First-principles data

r²SCAN+rVV10 predicts that SnS2O6F2 in P21/c has a hull distance of 47 meV/atom, a crystal binding energy relative to isolated atoms of 4.20 eV/atom, a calculated density of 3.38 g/cm^3 and a ΔEf with SOC of -1.610 eV/atom.

DFT (r2SCAN) gives Ag5Mg5Ba2 in Pmmm, No. 47 (remark: metallic, and in good metals electrons carry most of the heat) a ratio of bulk to shear moduli (K/G) of 2.30, a longitudinal acoustic velocity of 3.59 km/s, a shear wave velocity of 1.88 km/s, an average sound velocity of 2.11 km/s, a ΘD of 215 K and a minimum lattice thermal conductivity κ_min of 0.48 W/mK.

DFT (r2SCAN) predicts that Ir2WMg in P4/mmm, No. 123 has an interband part of Im ε(ω) at a photon energy of 0.5 eV of 15, an interband part of Im ε(ω) at a photon energy of 0.75 eV of 17, an interband part of Im ε(ω) at a photon energy of 1 eV of 15, an interband part of Im ε(ω) at a photon energy of 1.25 eV of 19, an interband part of Im ε(ω) at a photon energy of 1.5 eV of 26 and an interband part of Im ε(ω) at a photon energy of 2 eV of 29.

hybrid DFT (HSE06) gives Mg3(BO3)(CO3)(OH) in P2_1, No. 4 a HSE06 bulk modulus of 100 GPa, a shear modulus (HSE06) of 60 GPa, a HSE06 Young's modulus of 151 GPa and a specific modulus of 51.8 GPa cm³/g.

r²SCAN+rVV10 gives P63/mmc C(0001) on Fm-3m ErSb(100) a work of separation of 0.310 J m⁻², a minimum interfacial distance of 3.94 angstrom and a work function difference (film minus the substrate) of 0.283 eV.

r²SCAN with HSE06 band edges gives O vacancy in weberite-type La3TaO7 in Cmcm (site 16h at 0.12 0.32 0.53, in the growth that favours it most) (remark: further charges may be stable; By its imaginary polar vibration the perfect crystal would distort at 0 K, and these numbers are for the undistorted form) a formation energy (EF = Eg/2) of -1.83 eV.

r²SCAN+rVV10 with HSE06 band edges predicts that the YScO3(100) (Pnma)/Cu3VS4(110) (P-43m) interface has a band offset VBM(film) − VBM(substrate) of -1.64 eV and a band offset CBM(film) − CBM(substrate) of 2.66 eV.

DFT (r2SCAN) gives MgNi3Ga2 in P6/mmm a nearest-neighbour Ni–Ga distance of 2.42 angstrom and a nearest-neighbour Mg–Ni distance of 2.53 angstrom.

optPBE-vdW predicts that InPd2Ce in Fm-3m, No. 225 has a lowest optical phonon frequency at Γ (imaginary shown as negative) of 45.44 1/cm.

r²SCAN+U predicts that SnRhMnO6 in P4_2nm, No. 102 has an effective hole mass parallel to the ab plane of 3.1 m0 and a mh* (∥ c) of 15 m0.

r²SCAN with HSE06 band edges gives Na on Ge's site in zinc-blende GeSi in F-43m (remark: further charges may be stable) a number of unpaired spins in charge state -1 of 0.00 and a number of unpaired spins in charge state -2 of 1.

HSE06+BSE gives C10H10I2N2Pd in C2/m, No. 12 a lowest dipole-allowed exciton energy of 2.256 eV.

r²SCAN+U+rVV10 predicts that Mo3N2Cl11 in Pca2_1, No. 29 has a hull distance of 281 meV/atom and a calculated density of 2.82 g/cm^3.

DFT (r2SCAN) predicts that Ag14Hg7RuSi6O28 in C2 has a mean atomic volume of 15 Å³/atom.

DFT (r2SCAN) gives BiNi2Te in P-6m2, No. 187 a formation energy per atom of -0.1 eV/atom.

r²SCAN with spin–orbit coupling predicts that InTlSiS4 in Pnma, No. 62 has a spin splitting of the valence band of 0.00 meV, a coefficient α of the SOC-induced valence-band spin splitting of 0.00 eV Å, a conduction-electron spin splitting of 0.00 meV and a spin-splitting coefficient αCB of 0.00 eV Å.

DFT (r2SCAN) predicts that Ti10Ga3Sb3 in P-62m has a C_abs/V of a small sphere in water (400–700 nm) of 17 μm²/μm³ and a C_abs/V of a small sphere in water (700–1350 nm) of 4.5 μm²/μm³.

DFT (r2SCAN) predicts that ordered CuGaSe0.5S1.5 in C2, No. 5 has a r2SCAN phonon thermal conductivity in the a direction at 300 K from Boltzmann transport theory of 9.32 W/mK, a component of the lattice thermal conductivity tensor along b at 300 K (DFT-r2SCAN, BTE) of 8.37 W/mK, a c-axis lattice thermal conductivity at 300 K from the Boltzmann transport equation with r2SCAN of 9.28 W/mK, a r2SCAN BTE mean free path Λ50 at 50% thermal conductivity accumulation at 300 K of 181.1 nm, a directionally averaged lattice thermal conductivity κl at 300 K for a monoisotopic composition (Peierls–Boltzmann equation, r2SCAN) of 9.15 W/mK and a proportion of heat-carrying phonon scattering due to four-phonon interactions in an r2SCAN BTE calculation at 300 K of 11.8 %.

hybrid DFT (HSE06) predicts that ordered MgS0.8Te0.2 in I-4m2, No. 119 has a computed min. direct gap of 2.839 eV and a reciprocal of the direction-averaged inverse hole effective mass of 0.597 m0.

r²SCAN shifted to the HSE06 gap gives BiGaPt2Zr2 in I-42d, No. 122 a computed onset energy in excess of the band gap Eg of 0.36 eV, an optical absorption edge at 10 μm⁻¹ (direct transitions only) of 1.85 eV, a direct absorption coefficient at 589 nm of 21 per μm and an ideal solar cell efficiency for a 0.5 μm thick absorber with direct absorption only of 22.2 %.

r²SCAN+rVV10 gives WNb3Se2S6 in Imm2, No. 44 a volume dependence of the magnetic moment, ∂ln m/∂ln V of 0.60 and a K of 36.4 GPa.

r²SCAN+rVV10 gives Cd3Se2S in Cc, No. 9 (calculated at 300 K) a phonon frequency below which 50% of the heat is carried of 26 1/cm and a phonon frequency below which 90% of the heat is carried of 54 1/cm.

DFT (r2SCAN) predicts that Fe4Zr3Si4 in Immm, No. 71 has a plasma frequency of 1.92 eV, an rms electron group velocity at EF of 2.07 ×10⁵ m/s, a ρ·λ of 29.8 ×10⁻¹⁶ Ω m², a lowest plasma frequency ωp of 1.37 eV, a maximum Drude plasma frequency of 2.35 eV and a resistivity × MFP along the best axis of 22.2 ×10⁻¹⁶ Ω m².

PET-OMAD-S (machine-learned potential) gives Al2CO in I-42d, No. 122 (under uniaxial strain of -2% in the [100] direction) a ΔE vs. the undeformed cell of 1.023 meV/atom and a uniaxial stress σ (positive in tension) of -1.508 GPa.